Computed values

Formula, Symmetry, Method, Result, expt.
austinite (CaZn(AsO4)(OH)), -, r²SCAN, high-frequency dielectric constant ε_∞ 3.25; ionic contribution to the dielectric constant 7.41; RI 1.80; birefringence magnitude 0.030; sub-gap reflectivity R 0.082; electronic polarisability 10.2 Å³ per formula unit, "refractive index = 1.783 (austinite, at 589 nm, greatest principal value)"
BaRu2O6, P-31m, "HSE06, on the structure from r2SCAN", high-frequency dielectric constant ε_∞ 6.21, -
Ba(N3)2, P21/m, HSE06, high-frequency dielectric constant ε_∞ 2.88; RI 1.70; birefringence magnitude 0.311; sub-gap reflectivity R 0.067; electronic polarisability 10.5 Å³ per formula unit, -
Ca2NI, P63/mmc, HSE06, high-frequency dielectric constant ε_∞ 4.97; RI 2.23; birefringence magnitude 0.019; sub-gap reflectivity R 0.145; electronic polarisability 12.4 Å³ per formula unit, -
La3ScO6, R-3, HSE06, high-frequency dielectric constant ε_∞ 3.82; RI 1.95; birefringence magnitude 0.032; sub-gap reflectivity R 0.104; electronic polarisability 19.1 Å³ per formula unit, -
Cs2Zr(IO3)6, R-3, HSE06, high-frequency dielectric constant ε_∞ 3.45; RI 1.86; birefringence magnitude 0.023; sub-gap reflectivity R 0.090; electronic polarisability 51.5 Å³ per formula unit, -
MgHg3S4, P-43m, HSE06, high-frequency dielectric constant ε_∞ 6.34; RI 2.52; birefringence magnitude 0.000; sub-gap reflectivity R 0.186; electronic polarisability 30.3 Å³ per formula unit, -
KNaMnO2, Cccm, r2SCAN+U and HSE06, high-frequency dielectric constant ε_∞ 3.10; ionic contribution to the dielectric constant 9.54; RI 1.76; birefringence magnitude 0.057; sub-gap reflectivity R 0.076; electronic polarisability 7.60 Å³ per formula unit, -
TlCdCl3, Pnma, r2SCAN and r2SCAN+rVV10, high-frequency dielectric constant ε_∞ 3.93; ionic contribution to the dielectric constant 8.62; RI 1.98; birefringence magnitude 0.017; sub-gap reflectivity R 0.108; electronic polarisability 15.2 Å³ per formula unit, -
C22H22MnN8O6S2, P-1, r2SCAN+rVV10 and HSE06, high-frequency dielectric constant ε_∞ 2.63; RI 1.62; birefringence magnitude 0.122; sub-gap reflectivity R 0.056; electronic polarisability 53.1 Å³ per formula unit; highest LO frequency of the IR-active modes 3351 1/cm, -
Sn3GeO8, Immm, r²SCAN, high-frequency dielectric constant ε_∞ 4.15; ionic contribution to the dielectric constant 8.32; RI 2.04; birefringence magnitude 0.087; sub-gap reflectivity R 0.117; electronic polarisability 16.7 Å³ per formula unit, -
Ba3LaIrO6, R-3c, r²SCAN, high-frequency dielectric constant ε_∞ 4.84; ionic contribution to the dielectric constant 12.5; RI 2.20; birefringence magnitude 0.164; sub-gap reflectivity R 0.141; electronic polarisability 24.8 Å³ per formula unit, -
Sr2MnHfS5, Cmc21, r2SCAN and PBEsol+U, high-frequency dielectric constant ε_∞ 6.47; ionic contribution to the dielectric constant 15.9; RI 2.54; birefringence magnitude 0.258; sub-gap reflectivity R 0.190; electronic polarisability 32.3 Å³ per formula unit, -
YMnTeO6, C2/c, HSE06, high-frequency dielectric constant ε_∞ 3.86; RI 1.96; birefringence magnitude 0.217; sub-gap reflectivity R 0.106; electronic polarisability 13.1 Å³ per formula unit, -
Ag2TiTeO6, R3, HSE06, high-frequency dielectric constant ε_∞ 4.44; RI 2.11; birefringence magnitude 0.131; sub-gap reflectivity R 0.127; electronic polarisability 16.8 Å³ per formula unit, -
SrMg3TiN4, Cm, r²SCAN, high-frequency dielectric constant ε_∞ 5.54; ionic contribution to the dielectric constant 10.0; RI 2.35; birefringence magnitude 0.073; sub-gap reflectivity R 0.163; electronic polarisability 17.3 Å³ per formula unit, -
Ba7Bi(BO3)6, R-3, HSE06, high-frequency dielectric constant ε_∞ 3.48; RI 1.86; birefringence magnitude 0.032; sub-gap reflectivity R 0.091; electronic polarisability 52.8 Å³ per formula unit, -
Ca2MgMnSe4, P2/m, r2SCAN and PBEsol+U, high-frequency dielectric constant ε_∞ 6.64; ionic contribution to the dielectric constant 9.37; RI 2.58; birefringence magnitude 0.009; sub-gap reflectivity R 0.194; electronic polarisability 28.8 Å³ per formula unit, -
Li9NS3, Pm-3m, HSE06, high-frequency dielectric constant ε_∞ 4.09; RI 2.02; birefringence magnitude 0.000; sub-gap reflectivity R 0.114; electronic polarisability 20.0 Å³ per formula unit, -
CuGa3P2Se2, P-4m2, r²SCAN, high-frequency dielectric constant ε_∞ 9.42; ionic contribution to the dielectric constant 2.16; RI 3.07; birefringence magnitude 0.069; sub-gap reflectivity R 0.259; electronic polarisability 29.6 Å³ per formula unit, -
SrMg2WN4, Pmn21, HSE06, high-frequency dielectric constant ε_∞ 4.55; RI 2.13; birefringence magnitude 0.033; sub-gap reflectivity R 0.131; electronic polarisability 15.2 Å³ per formula unit, -
Rb2LiGaF6, R-3m, r²SCAN, high-frequency dielectric constant ε_∞ 2.14; ionic contribution to the dielectric constant 4.96; RI 1.46; birefringence magnitude 0.001; sub-gap reflectivity R 0.035; electronic polarisability 9.20 Å³ per formula unit, -
Cs2Hg2GeBr4, I4/mmm, r2SCAN+rVV10 shifted to the HSE06 gap, high-frequency dielectric constant ε_∞ 19.2; 589 nm refractive index 2.01; long-wavelength refractive-index anisotropy 4.427; birefringence value (Δn) at λ = 589 nm 1.305; direct absorption onset at α = 1 μm⁻¹ 0.61 eV, -
BiIn2IrO8, Cmmm, r2SCAN and PBEsol+U, high-frequency dielectric constant ε_∞ 9.08; ionic contribution to the dielectric constant 11.4; RI 3.01; birefringence magnitude 0.890; sub-gap reflectivity R 0.252; electronic polarisability 26.5 Å³ per formula unit, -